Calculated properties

Within r2SCAN+U, CeK₂RbCl₆ [P2₁/c] is found to have an energy separation to the next valence band of the same spin of 0.00 eV and an energy spacing ΔE between the α- and β-spin valence-band tops of 2.26 eV.
CuLi₆B₄O₁₀ [P1̄] was studied in DFT (r2SCAN), where its energy separation to the next valence band of the same spin equals 0.00 eV and its energy spacing ΔE between the α- and β-spin valence-band tops equals 0.70 eV.
NpInNa₂Cl₆ [R3] was studied in r2SCAN+rVV10, where its energy separation to the next valence band of the same spin equals 0.09 eV and its energy spacing ΔE between the α- and β-spin valence-band tops equals 1.20 eV.
Within r2SCAN+U+rVV10, NiAgNa₂Br₆ [P1] is found to have an energy separation to the next valence band of the same spin of 0.01 eV.
Within DFT (r2SCAN), RuZnSr₂O₅ [Cmc2₁] is found to have an energy separation to the next valence band of the same spin of 0.00 eV.
Within DFT (r2SCAN), Fe₂Ba₂OSe₂F₂ [I4/mmm] is found to have an energy separation to the next valence band of the same spin of 0.13 eV.
Within r2SCAN+rVV10, Na2CaNpSe4 [P2/m] is found to have an energy separation to the next valence band of the same spin of 0.08 eV.
InMnF₅ [C2/c] was studied in r2SCAN+U, where its energy separation to the next valence band of the same spin equals 0.85 eV.
Within r2SCAN+U+rVV10, UMnLi₂Cl₈ [P2/m] is found to have an energy separation to the next valence band of the same spin of 0.06 eV.
Within r2SCAN+U+rVV10, Na2InVBr6 [P1] is found to have an energy separation to the next valence band of the same spin of 0.04 eV.
dolomite-type CaCoC₂O₆ was studied in r2SCAN+U, where its energy separation to the next valence band of the same spin equals 0.00 eV.
U₂H₂BrCl₃ [P3m1] was studied in r2SCAN+rVV10, where its energy separation to the next valence band of the same spin equals 0.00 eV.